Compound, Symmetry, System, Functional, Result
cryolithionite (Al2Li3Na3F12), -, -, r2SCAN, per-atom electron population of the occupied Al(3p) states 0.5; barycentre of the filled part of the Al 3p band referenced to the valence band edge E_v -2.68 eV; per-atom electron population of the occupied F(2p) states 5.8; barycentre of the filled part of the F 2p band referenced to the valence band edge E_v -1.34 eV
TlYGeSe3, P21/m, -, r²SCAN+rVV10, EFG V_zz (Tl) -9.65 ×10²¹ V/m²; electric field gradient asymmetry η at the thallium nucleus 0.79; EFG V_zz (Y) -0.94 ×10²¹ V/m²; electric field gradient asymmetry η at the yttrium nucleus 0.69; EFG V_zz (Ge) -6.63 ×10²¹ V/m²; electric field gradient asymmetry η at the germanium nucleus 0.30
CrCoKF6, P-1, -, r²SCAN+U, per-atom electron population of the occupied F(2p) states 5.7; barycentre of the filled part of the F 2p band referenced to the valence band edge E_v -4.31 eV
Cd2GeSiAs4, I-4, -, r²SCAN+rVV10 shifted to the HSE06 gap, calculated onset–gap separation (E_onset − E_gap) 0.24 eV; optical absorption edge at 10 μm⁻¹ (direct transitions only) 2.13 eV; coefficient of direct absorption for 589 nm light 9.2 per μm; photovoltaic efficiency limit of a 0.5 μm film from direct optical transitions 26.5 %
Ti2FeCsO6, C2/c, -, r²SCAN+U, electron effective mass along b 2.3 m_0; electron effective mass m_e* at 6° to [10−1] 3.7 m_0; electron effective mass m_e* at 16° to [101] 5.3 m_0
NiV7, Im-3m, -, PBEsol, average DOS within approximately ±0.4 eV of the Fermi level 1.330 states/eV per atom
diamond cubic Si, -, Ge_Si–v_Si pair, HSE06, μ_spin(q = +2) 0 μB; μ_spin(q = +1) 1 μB
Fe7Mo6 mu phase(0001) surface, -, "Mo termination above Fe and, on the other side, 3 Fe termination above Mo", r2SCAN, mean surface energy γ 2.87 J/m²; azimuthally averaged mean surface stress (tensile > 0) 1.4 N/m
MgCd3S4, Cm, -, r2SCAN, hole effective mass (harmonic mean over directions) 0.459 m_0
NiNdB5O10, P21/c, -, r²SCAN+U, Curie-Weiss temperature Θ_CW (4f moments not included) 0.71 K
Th3LiCs3Te8, R-3m, -, r²SCAN+rVV10, calculated direct band gap with SOC 1.43 eV
Cs3NaS, Pm-3m, -, r2SCAN, V/N 65.1 A^3/atom
Mg5Hg3S7Se, P3m1, -, GLLB-SC, hole effective mass (harmonic mean over directions) 0.471 m_0
LaNi5Si3, Cmcm, -, r2SCAN, bulk modulus K 161 GPa
PaAlS4, I41/amd, -, HSE06, calculated electronic band gap 1.96 eV
CdCu2SiSeS3, Cm, -, r²SCAN+rVV10, formation energy from the elements -0.59 eV/atom